Simulation summary

- Cs2LiTlBr6 (Fm-3m): r2SCAN+rVV10 mean Cs Bader volume 38.2 Å³, mean Li Bader volume 3.9 Å³, mean Tl Bader volume 18.9 Å³, mean Br Bader volume 37.6 Å³
- AlLiK$_{2}$P$_{2}$ (#72): r2SCAN meta-GGA mean K Bader volume 22.4 Å³, mean Li Bader volume 3.8 Å³, mean Al Bader volume 6.4 Å³, mean P Bader volume 41.5 Å³
- AgCs$_{2}$AsSe$_{4}$ (#2): r2SCAN+rVV10 mean Cs Bader volume 38.6 Å³, mean Ag Bader volume 23.4 Å³, mean As Bader volume 17.7 Å³, mean Se Bader volume 36.3 Å³
- Ga$_{2}$Au$_{8}$Mn (#2): r2SCAN meta-GGA mean Mn Bader volume 11.7 Å³, mean Au Bader volume 19.7 Å³, mean Ga Bader volume 11.9 Å³
- AlZnZrSc (#99): r2SCAN meta-GGA mean Sc Bader volume 12.2 Å³, mean Zr Bader volume 17.7 Å³, mean Zn Bader volume 21.3 Å³, mean Al Bader volume 23.7 Å³
- InPdTm (#189): r2SCAN meta-GGA mean Tm Bader volume 16.1 Å³, mean Pd Bader volume 24.2 Å³, mean In Bader volume 22.7 Å³
- Zn$_{3}$Pt$_{4}$Mn (#139): r2SCAN meta-GGA mean Mn Bader volume 9.9 Å³, mean Pt Bader volume 18.5 Å³, mean Zn Bader volume 10.2 Å³
- LiRbSbCl$_{6}$ (#149): r2SCAN+rVV10 mean Rb Bader volume 28.7 Å³, mean Li Bader volume 3.6 Å³, mean Sb Bader volume 15.3 Å³, mean Cl Bader volume 33.3 Å³